HfIr3 [Pm-3m] by DFT-r2SCAN → closest Hf–Ir contact distance 2.79 angstrom
cubic Y2Ir (331) surface [Fm-3m] by DFT-r2SCAN → surface energy γ 1.1 J/m²
AuBe12 [I4/mmm] by DFT-r2SCAN → ε_2^inter(3 eV) 24, ε_2^inter(5 eV) 11
cubic RhSi (111) on top of TiO2 (110) (P4_2/mnm) by r2SCAN+rVV10 with HSE06 band edges (remark: this method failed a lab check: a barrier's change between two metals on one substrate) → n-type Schottky barrier 0.428 eV, p-type Schottky barrier 2.95 eV
BaYS2F [P4/mmm], electrons by r2SCAN with spin–orbit coupling → 600 K Seebeck coefficient when doped to 1e+18 carriers per cubic centimeter -498 μV/K, 600 K Seebeck coefficient when doped to 1e+19 carriers per cubic centimeter -302 μV/K, 600 K Seebeck coefficient when doped to 1e+20 carriers per cubic centimeter -129 μV/K
β-K2SO4 by r2SCAN+rVV10 → shear modulus of a randomly oriented polycrystal 21.5 GPa, polycrystalline Young's modulus E 54.4 GPa, polycrystalline Poisson's ratio ν 0.266, elastic stiffness constant C11 72.2 GPa, elastic stiffness constant C12 26.0 GPa, elastic stiffness constant C13 24.6 GPa [experiment: shear modulus = 17.4 GPa, Young's modulus = 44.1 GPa, Poisson's ratio = 0.27]
cubic ordered Hf0.5Ti0.5Fe [Fm-3m] by DFT-r2SCAN → reflectance (λ = 450 nm) 57 %, reflectance (λ = 550 nm) 56 %, reflectance (λ = 633 nm) 56 %, reflectance (λ = 650 nm) 55 %
tetragonal Ti2CoPt [P4/mmm] by DFT-r2SCAN → lightness (L*) 76, a* (CIELAB colour) 1, CIELAB b* 2, chroma in the CIE L*a*b* colour space 3
Sc2Ni3Pt3 [Pmmm] by DFT-r2SCAN → formation energy per atom -0.8 eV atom⁻¹
triclinic C12H24Cl2CuMn2N4O8 [P-1] by DFT-HSE06 → theoretical bandgap energy 3.3 eV
monoclinic Ba2Cu2P2Te2O13 [C2/c], neutral O vacancy (V_O), 8f (0.14, 0.19, 0.93), under oxygen-rich growth conditions by DFT-r2SCAN → unrelaxed formation energy E_f 3.09 eV, change in net magnetic moment 0.0 μ_B
trigonal La3IrNi2Sn3 [P31m], neutral Sn vacancy (V_Sn), 27-atom host supercell by vdW-DF2 → density of states N(E) averaged over approximately E_F ± 0.4 eV 0.601 states/eV per atom
trigonal CuMnRuO6 [P-31c] by DFT-HSE06 → theoretical bandgap energy 0.3 eV
monoclinic K4Fe2O5 [P2_1/c] by r2SCAN+U → electron band mass 18.00 m_0
cubic LaNiSb [F-43m] by DFT-HSE06 → theoretical bandgap energy 0.7 eV
β-GaS [P63/mmc], P on S's site by r2SCAN+rVV10 with HSE06 band edges → (0/-1) acceptor level above the valence band 0.56 eV, (0/-1) acceptor level below the conduction band 1.77 eV
orthorhombic Ni3Si2 [Fdd2] by DFT-r2SCAN → formation energy per atom -0.4 eV atom⁻¹ [experiment: Ni3Si2 (Cmc21): formation enthalpy = -232.3 kJ/mol, or -0.4815 eV/atom (298 K)]
WC-type NbN by rev-vdW-DF2 → formation energy per atom -1.4 eV atom⁻¹ [experiment: NbN (phase not stated): formation enthalpy = -235.1 kJ/mol (298 K)]
hexagonal La3AuAl3Si2 [P-62m] by DFT-HSE06 → density of states N(E) averaged over approximately E_F ± 0.4 eV 0.349 states/eV per atom
monoclinic Ag2ZnIn2S5 [Cm] by DFT-r2SCAN → specific isochoric heat capacity c_v at T = 298 K 0.343 J/(g K)
orthorhombic RbCeZnTe3 [Cmcm] by r2SCAN+rVV10 → Rb-site V_zz 0.21 ×10²¹ V/m², η_Q(Rb) 0.92, unsigned quadrupole coupling constant (QCC) of Rb 0.667 MHz, highest ν_NQR(Rb) 0.378 MHz, Zn-site V_zz -3.26 ×10²¹ V/m², η_Q(Zn) 0.37
hexagonal CsVI3 [P6_3/mmc] by DFT-HSE06 → theoretical smallest valence-to-conduction band separation at the same k-point 3.77 eV, bandgap calculated with spin–orbit coupling (SOC) 3.64 eV
rhombohedral Bi2ScInO6 [R3], at 300 kelvin by DFT-r2SCAN → cutoff frequency for 50% of the phonon heat transport 41 cm^-1, cutoff frequency for 90% of the phonon heat transport 104 cm^-1
MgPd5 [C2/m] by DFT-r2SCAN → Fermi-level DOS projected onto Pd 4d orbitals (per eV per Pd atom) 1.34
cubic InTi4Se8 [F-43m] by DFT-r2SCAN → mean-field critical temperature 283 K, Weiss temperature 246 K, magnon band width 265 meV, maximum magnon velocity 10 km/s
cubic Mn23C6 [Fm-3m], neutral C vacancy (V_C), C-rich conditions by DFT-r2SCAN → unrelaxed formation energy E_f 1.26 eV, change in net magnetic moment 2.4 μ_B
tetragonal La2OsAgC [P4/mmm] by DFT-r2SCAN → theoretical bandgap energy 0.0 eV
monoclinic Ba12Sb5P2 [C2/m] by r2SCAN+rVV10 → magnetic polarization J 0.035 T, spin polarization at the Fermi level 31 %
orthorhombic W2Ru [Cmmm] by DFT-HSE06 → min. optical phonon freq. at Γ (imag. as negative) -70.99 cm^-1
tetragonal Fe4Co5 [I4/mmm], same cell size and shape as Fe4Pd5 by DFT-HSE06 (remark: doubtful: it relaxed to a cell whose proportions differ from the given one's by over 8%) → density of states N(E) averaged over approximately E_F ± 0.2 eV 0.325 states/eV per atom, spin polarization near the Fermi level -27.76 %, largest single-site spin moment (m_max) 3.419 μ_B
tetragonal Ni2PtAl [I-4m2] by DFT-r2SCAN → electronic density of states at the Fermi level N(E_F) 1.16 per eV per atom
orthorhombic LaRhZn [Pnma] by DFT-r2SCAN → optical dielectric constant (real part, 633 nm) 3.4, absorptive part ε_2 of the complex permittivity for 633 nm light 22